Calculated properties

When orthorhombic SnMgCs$_2$ (space group Cmcm) is calculated with r²SCAN, the shear modulus is 5.1 GPa, the Young's modulus is 13.3 GPa, the Poisson ratio is 0.31, the density is 3.53 g/cm³, the hydrostatic bulk modulus is 11.5 GPa and the universal anisotropy index is 2.3.

We ran r²SCAN on orthorhombic Al$_2$GaN$_3$ (space group Pnnm) and found that its shear modulus is 119 GPa and its Young's modulus is 297 GPa.

We ran r²SCAN on cubic PtMg$_2$ (space group Fd$\bar{3}$m) and found that its shear modulus is 34 GPa and its Young's modulus is 90 GPa.

When orthorhombic Mn$_3$C$_2$ (space group Pnma) is calculated with r²SCAN, the shear modulus is 136 GPa, the Young's modulus is 325 GPa, the Poisson ratio is 0.20, the density is 6.85 g/cm³, the hydrostatic bulk modulus is 177 GPa and the universal anisotropy index is 0.19.

We ran r²SCAN on orthorhombic In$_5$Ru$_6$Ta (space group Cmmm) and found that its shear modulus is 94.3 GPa, its Young's modulus is 244 GPa, its Poisson ratio is 0.29, its density is 11.6 g/cm³, its hydrostatic bulk modulus is 196 GPa and its universal anisotropy index is 0.15.

We ran r²SCAN on tetragonal AlFe$_7$ (space group I4/mmm) and found that its shear modulus is 69 GPa.

When SmMo2SbO9 (space group C2/c) is calculated with r²SCAN, the shear modulus is 27.0 GPa, the Young's modulus is 68.6 GPa, the Poisson ratio is 0.27, the density is 4.81 g/cm³, the hydrostatic bulk modulus is 48.0 GPa and the universal anisotropy index is 0.49.

When cubic CdAg$_4$Tb (space group F$\bar{4}$3m) is calculated with r²SCAN, the shear modulus is 35 GPa and the Young's modulus is 93 GPa.